Computed values

crystal & space group & method & result \\
\hline
monoclinic Ni-Pt-Bi compound NiPtBi$_4$ & No. 14 & r²SCAN+rVV10 & energy above hull (E$_{hull}$) 27 meV atom⁻¹; cohesive energy (E$_{coh}$) 3.65 eV per atom; DOS at the Fermi level 0.33 per eV per atom; γ$_{bare}$ 4.62 mJ/(mol K²); theoretical density 12.48 g/cc; formation energy per atom including spin-orbit coupling -0.056 eV per atom \\
tetragonal cadmium indium selenide (CdIn$_2$Se$_4$) & No. 111 & r²SCAN+rVV10 & C$_V$,m at 50 K 73.5 J/(mol K); C$_V$,m at 100 K 126.7 J/(mol K); C$_V$,m at 200 K 159.6 J/(mol K); C$_V$,m at 298 K 167.3 J/(mol K); C$_V$,m at 600 K 172.9 J/(mol K); C$_V$,m at 1000 K 173.6 J/(mol K) \\
triclinic C$_{10}$H$_{20}$CaN$_2$O$_8$S$_2$ & No. 2 & r²SCAN+rVV10 & C$_V$,m at 50 K 95 J/(mol K); C$_V$,m at 100 K 194 J/(mol K); C$_V$,m at 200 K 314 J/(mol K); C$_V$,m at 298 K 413 J/(mol K); C$_V$,m at 600 K 658 J/(mol K); C$_V$,m at 1000 K 830 J/(mol K) \\
tetragonal titanium aluminum antimonide (Ti$_5$AlSb$_2$) & No. 140 & r2SCAN meta-GGA & S$_{vib}$(50 K) 16.0 J/(mol K); S$_{vib}$(100 K) 64.0 J/(mol K); S$_{vib}$(200 K) 159.2 J/(mol K); S$_{vib}$(298 K) 228.8 J/(mol K); S$_{vib}$(600 K) 361.6 J/(mol K); S$_{vib}$(1000 K) 461.6 J/(mol K) \\
rhombohedral vanadium ruthenium germanide (V$_2$Ru$_2$Ge) & No. 166 & r2SCAN meta-GGA & energy above hull (E$_{hull}$) 6 meV atom⁻¹; cohesive energy (E$_{coh}$) 5.58 eV per atom; DOS at the Fermi level 0.44 per eV per atom; γ$_{bare}$ 5.25 mJ/(mol K²); theoretical density 9.44 g/cc \\
monoclinic Mg-Ag-Au compound Mg$_3$Ag$_2$Au$_4$ & No. 15 & r2SCAN meta-GGA & energy above hull (E$_{hull}$) 57 meV atom⁻¹; cohesive energy (E$_{coh}$) 3.10 eV per atom; DOS at the Fermi level 0.26 per eV per atom; γ$_{bare}$ 5.49 mJ/(mol K²); theoretical density 11.31 g/cc; formation energy per atom including spin-orbit coupling -0.381 eV per atom \\
CuAl with 4 of 10 Cu atoms replaced by Pt & - & r2SCAN meta-GGA & relative volume change upon formation from the pure elements 0.0400 %; heat of formation (ΔH$_{form}$) -0.617 eV/atom; energy above competing phases 0.050 eV/atom \\
hexagonal Y$_3$Mg$_3$IrCuAl & No. 174 & r2SCAN meta-GGA & energy above hull (E$_{hull}$) 15 meV atom⁻¹; cohesive energy (E$_{coh}$) 4.00 eV per atom; DOS at the Fermi level 0.80 per eV per atom; γ$_{bare}$ 17.01 mJ/(mol K²); theoretical density 5.21 g/cc; formation energy per atom including spin-orbit coupling -0.432 eV per atom \\